{"formula": "monoclinic V(CO3)2", "sg": "P2_1/c, #14", "xc": "r2SCAN+U and HSE06", "highest polar longitudinal frequency [cm-1]": 1664}
{"formula": "a-N0.5714Si0.4286", "case": "Cu substituting for Si (Cu_Si)", "xc": "HSE06", "remark": "this method missed its lab check in oxides; a learned potential made the glass", "standard deviation over sites of the vertical level above valence band (charge -1 to -2) [eV]": 0.29, "standard deviation over sites of the vertical level above valence band (charge -2 to -3) [eV]": 0.37, "standard deviation over sites of the vertical level above valence band (charge -3 to -2) [eV]": 0.53}
{"formula": "tetragonal NaAg3Cl4", "sg": "I-42m, #121", "xc": "r2SCAN+rVV10 shifted to the HSE06 gap", "refractive index at 589 nm (across c)": 2.01, "refractive index at 589 nm (along c)": 1.87}
{"formula": "spinel Lu2CdSe4", "case": "(310) facet", "xc": "r2SCAN", "surface energy [J/m²]": 0.7}
{"formula": "monoclinic CsScP2Se4S3", "sg": "C2, #5", "xc": "r2SCAN+rVV10", "formation energy [eV per atom]": -0.9}
{"formula": "rhombohedral LaAlF6", "sg": "R-3, #148", "xc": "r2SCAN0", "calculated band gap [eV]": 10.6}
{"formula": "orthorhombic Sr2ZnInO5", "sg": "Cmc2_1, #36", "xc": "r2SCAN", "bulk modulus [GPa]": 117}
{"formula": "monoclinic Mn2Fe3", "sg": "C2/c, #15", "xc": "r2SCAN", "electrons per atom (filled shells, Mn 3d)": 5.7, "band centre from the Fermi level (filled shells, Mn 3d) [eV]": -2.30, "electrons per atom (filled shells, Fe 3d)": 6.7, "band centre from the Fermi level (filled shells, Fe 3d) [eV]": -2.62}
{"formula": "ZnSeO4", "sg": "Cmcm", "xc": "r2SCAN", "gap slope with pressure [meV/GPa]": 21.2, "calculated gap slope with log volume [eV]": -1.40, "calculated least direct gap slope with log volume [eV]": -2.85, "hydrostatic bulk modulus [GPa]": 66.2}
{"formula": "Si5Sn", "sg": "I-4m2", "xc": "vdW-DF3-opt2", "calculated band gap [eV]": 0.3}
{"formula": "monoclinic LiSnN", "sg": "C2/m, #12", "xc": "r2SCAN+rVV10", "interband onset [eV]": 0.55, "sunlight absorbed by an opaque piece [%]": 67, "daylight through a 10 nm film [%]": 48, "width of hyperbolic range [eV]": 0.00, "mean interband ε2 from 800 to 2500 nm": 4.9}
{"formula": "rhombohedral HfTa(AsO4)3", "sg": "R3c, #161", "xc": "r2SCAN", "remark": "has imaginary modes", "electronic permittivity": 3.05, "refractive index": 1.75, "birefringence": 0.018, "reflectance below the gap": 0.074, "electronic polarisability [Å³ per formula unit]": 27.1, "highest polar longitudinal frequency [cm-1]": 1058}